Simulation summary

tetragonal Zr<sub>4</sub>TaC<sub>4</sub> in I4/m, no. 87 was studied in SevenNet-0 (machine-learned potential), where its volume of the conventional unit cell (Z = 2) equals 255.0 Å³.
Within optB86b-vdW, monoclinic LiH<sub>2</sub>SeI in P2<sub>1</sub>, no. 4 is found to have a cell volume V of 231.1 Å³, a number of atoms in the cell of 10 and a volume per atom of 23.11 Å³.
rhombohedral Al<sub>8</sub>P<sub>3</sub>As<sub>5</sub> in R3m, no. 160 was studied in GFN1-xTB (tight binding), where its volume of the unit cell (hexagonal axes) equals 1033 Å³ and its number of formula units Z equals 3.
Ca2UOs2 in P4/mbm was studied in r2SCAN, where its volume of the conventional unit cell (Z = 2) equals 226.9 Å³ and its volume per atom equals 22.69 Å³.
Within SevenNet-0+D3(BJ) (machine-learned potential), TiO2(B) in C2/m is found to have a unit-cell volume of 288.4 Å³ and a number of formula units Z of 8.
Within r2SCAN, orthorhombic Y<sub>3</sub>C<sub>4</sub>H<sub>2</sub> in Cmmm, no. 65 is found to have a conventional cell volume of 214.4 Å³, a number of atoms in the cell of 18 and a volume per atom of 11.91 Å³.
Within PET-MAD-S 1.6+D3(BJ) (machine-learned potential), SrCa2NAs in P4/mmm is found to have a unit-cell volume of 113.0 Å³ and a number of atoms in the cell of 5.
Within WC, orthorhombic Hf<sub>2</sub>NiCu in Amm2, no. 38 is found to have a cell volume of 127.9 Å³, a number of atoms in the cell of 8 and a volume per atom of 15.98 Å³.
Within PBEsol, Pt2Ni2AgIrAl6 in No. 107 is found to have a unit cell volume (Z = 2) of 324.7 Å³ and a volume per atom of 13.53 Å³.
Within PBE, cubic SrTl<sub>3</sub> in Pm-3m, no. 221 is found to have a cell volume (Z = 1) of 126.1 Å³.
tetragonal BiAlTeCl<sub>4</sub> in I-4, no. 82 was studied in r2SCAN+rVV10, where its volume of the unit cell equals 1709 Å³, its number of formula units Z equals 8 and its volume per atom equals 30.51 Å³.
Within PBEsol, orthorhombic Ga<sub>3</sub>Al<sub>3</sub>N<sub>5</sub>P in Pmm2, no. 25 is found to have a unit-cell volume (Z = 1) of 146.0 Å³.
orthorhombic Cu<sub>2</sub>CdGeSe<sub>2</sub>S<sub>2</sub> in Pmn2<sub>1</sub>, no. 31 was studied in r2SCAN, where its cell volume V (Z = 2) equals 342.6 Å³.
Within HSE06, tetragonal LaGa<sub>6</sub>Si in P4/mmm, no. 123 is found to have a cell volume V (Z = 1) of 159.4 Å³.
Within HSE06, ZrWAlC in P-3m1 is found to have a unit-cell volume (8 atoms) of 120.0 Å³.
orthorhombic NiSnSb in Pmn2<sub>1</sub>, no. 31 was studied in PBEsol, where its unit cell volume (Z = 2) equals 121.7 Å³ and its volume per atom equals 20.28 Å³.
tetragonal FeCu<sub>12</sub>In<sub>3</sub> in P4/mmm, no. 123 was studied in r2SCAN, where its volume of the unit cell (16 atoms) equals 213.2 Å³ and its volume per atom equals 13.33 Å³.
Within WC, Na2PbSiSe4 in I-42m is found to have a cell volume of 492.0 Å³ and a number of formula units Z of 2.
orthorhombic Li<sub>5</sub>PS<sub>4</sub>Cl<sub>2</sub> in Amm2, no. 38 was studied in PBE, where its unit cell volume (24 atoms) equals 457.0 Å³ and its volume per atom equals 19.04 Å³.
Within PBEsol, stannite BeCu<sub>2</sub>SnSe<sub>4</sub> in I-42m, no. 121 is found to have a cell volume of 338.2 Å³ and a number of atoms in the cell of 16.
Within r2SCAN, monoclinic MgPdCu<sub>2</sub>AuBi in Cm, no. 8 is found to have a cell volume V (12 atoms) of 203.9 Å³.
Within MACE-MPA-0 (machine-learned potential), tetragonal TiTaNbC<sub>3</sub> in I4mm, no. 107 is found to have a unit cell volume of 131.2 Å³ and a number of formula units Z of 2.
rhombohedral Ta<sub>5</sub>AlSiC<sub>3</sub> in R3m, no. 160 was studied in vdW-DF-C09, where its volume of the unit cell (hexagonal axes) equals 400.8 Å³ and its number of formula units Z equals 3.
trigonal MoSiN<sub>2</sub> in P3m1, no. 156 was studied in PBEsol, where its unit cell volume (4 atoms) equals 41.24 Å³.